First-principles data

Al₃NO₃ in R-3m, evaluated at temperature T = 600 K by r²SCAN → cubic forces at classical thermal displacements percent of harmonic 17, four phonon percent of heat carrying phonons scattering 7, tunnelling percent of conductivity 7
Hg₃Se₂Te in Cc, mobile holes (h⁺) by HSE06+SOC → Seebeck coefficient at 300 K (doping 1e+18 per cm³) -40 μV/K, Seebeck coefficient at 300 K (doping 1e+19 per cm³) 157 μV/K, Seebeck coefficient at 300 K (doping 1e+20 per cm³) 99 μV/K, Seebeck coefficient at 300 K (doping 1e+21 per cm³) 28 μV/K
MgCl2·12H2O in P21/c by r²SCAN+rVV10 → mean Bader charge (Mg) 1.79 e, mean Bader charge (O) -1.27 e, mean Bader charge (H) 0.62 e, mean Bader charge (Cl) -0.75 e
MgSO₃·6H₂O in R3 by r²SCAN+rVV10 → electrons per atom (filled shells, H 1s) 0.4, band centre from the valence band top (filled shells, H 1s) -7.44 eV, electrons per atom (filled shells, S 3p) 2.1, band centre from the valence band top (filled shells, S 3p) -4.74 eV, electrons per atom (filled shells, O 2p) 5.0, band centre from the valence band top (filled shells, O 2p) -4.05 eV
Ga₂O₄Sn in Ama2, mobile holes (h⁺) by r²SCAN+SOC → Seebeck coefficient at 600 K (doping 1e+18 per cm³) 787 μV/K, Seebeck coefficient at 600 K (doping 1e+19 per cm³) 589 μV/K, Seebeck coefficient at 600 K (doping 1e+20 per cm³) 390 μV/K, Seebeck coefficient at 600 K (doping 1e+21 per cm³) 192 μV/K
MoPtRhRu in Pmmm by r²SCAN → electrons per atom (filled shells, Pt 5d) 8.7, band centre from the Fermi level (filled shells, Pt 5d) -4.58 eV
MnMoV₂ in F-43m by RPA@r²SCAN → formation energy -0.12 eV per atom
Fr₅O₆Os in C2/m by r²SCAN → volume 23.5 Å³ per atom
BiLa₂Mg in P4/mmm by r²SCAN+rVV10 → electrons per atom (filled shells, La 5d) 2.4, band centre from the Fermi level (filled shells, La 5d) -1.62 eV, electrons per atom (filled shells, La 4f) 0.1, band centre from the Fermi level (filled shells, La 4f) -1.32 eV, electrons per atom (filled shells, Bi 6s) 1.6, band centre from the Fermi level (filled shells, Bi 6s) -10.89 eV
Al₂InRe in I4/mmm, at the lattice parameters of MnInAl₂ by HSE → lowest optical phonon at the zone centre (negative if imaginary) -83.27 cm⁻¹
Hf₂N₄ScTi in P2/m by r²SCAN → elastic constant (C44) 194 GPa, elastic constant (C55) 193 GPa, elastic constant (C66) 178 GPa, elastic constant (C15) -23.0 GPa, elastic constant (C25) 22.0 GPa
VSbO₄ (vanadium antimonate) in I4₁md by r²SCAN → quadrupole coupling size (Sb) 66.9 MHz, highest NQR line (Sb) 18.6 MHz